DFT results

r2SCAN meta-GGA gives Ti₂CrFeIr₂Al₂ (P-4m2, #115) an unsigned quadrupole coupling constant (QCC) of Cr of 3.69 MHz, a highest-frequency Cr NQR line of 1.86 MHz, a Fe-site V_zz of 1.35 ×10²¹ V/m², a η_Q(Fe) of 0.47 and an Al-site V_zz of 0.04 ×10²¹ V/m². PET-OMat-S (machine-learned potential) gives Cd₂C₃ (C2/m, #12) (remark: doubtful) an atomic volume of 16 Å³ per atom. r2SCAN meta-GGA predicts that Sr₂Pd₆Ge (C2/m, #12) has a mean imaginary part of the interband dielectric function from 800 to 2500 nm of 39. r2SCAN+rVV10 predicts that non-crystalline In₀.₅Ga₀.₃Ge₀.₂Ox (remark: a learned potential made the glass) has an average BEC of Ga of 2.99 e, an average BEC of Ge of 3.51 e, an average BEC of In of 3.28 e and an average BEC of O of -2.03 e. r2SCAN meta-GGA predicts that Sc₂Cu₂Zn₁₅ (R-3m, #166) has an unsigned quadrupole coupling constant (QCC) of Cu of 8.05 MHz and a highest-frequency Cu NQR line of 4.02 MHz. r2SCAN meta-GGA predicts that the 193Ir Mössbauer spectrum of LaGd2Mg3Ir3 (Amm2) has a mean IS (vs. metallic Ir) of 2.14 mm/s. r2SCAN+rVV10 gives SrInAs (P4/nmm) a magnetization M of 0.0 μB per atom. r2SCAN meta-GGA predicts that Tl2Ba4O6(CO3) (Cm) has a Tl 6s orbital occupancy per atom of 0.9, a centroid of the occupied Tl 6s PDOS (E_VBM = 0) of -4.92 eV, a Tl 6p orbital occupancy per atom of 0.8, a centroid of the occupied Tl 6p PDOS (E_VBM = 0) of -2.26 eV, a Ba 5p orbital occupancy per atom of 5.9 and a centroid of the occupied Ba 5p PDOS (E_VBM = 0) of -11.00 eV. r2SCAN+rVV10 predicts that non-crystalline SnAlOx (Sn:Al = 79:21) (remark: a learned potential made the glass; this method failed its lab check; its conductivities tend to be low) has a thermal conductivity at 100 K from Allen-Feldman theory of 0.418 W m-1 K-1, a thermal conductivity at 150 K from Allen-Feldman theory of 0.570 W m-1 K-1, a thermal conductivity at 200 K from Allen-Feldman theory of 0.681 W m-1 K-1, a thermal conductivity at 250 K from Allen-Feldman theory of 0.760 W m-1 K-1, a thermal conductivity at 400 K from Allen-Feldman theory of 0.889 W m-1 K-1 and a thermal conductivity at 500 K from Allen-Feldman theory of 0.930 W m-1 K-1. r2SCAN meta-GGA predicts that La₃Ag₂In₇ (R-3m, #166) has an In 5s orbital occupancy per atom of 1.1, an E_F-referenced center of mass of the occupied In 5s partial DOS of -5.79 eV, an In 5p orbital occupancy per atom of 2.2 and an E_F-referenced center of mass of the occupied In 5p partial DOS of -2.91 eV. r2SCAN meta-GGA predicts that a Zr₅Si₂Te(001) slab (I4/mcm, #140) (outermost layer a half layer of Te, subsurface 2 Zr) has a work function φ of 3.6 eV. r2SCAN meta-GGA gives TaRu3Si2 (P4/mmm) a shear modulus of elasticity of 100 GPa, a Young's modulus of elasticity of 269 GPa, a Poisson's ratio of 0.34, a crystal density of 11.1 g/cm3, a B of 277 GPa and an A_U of 0.22.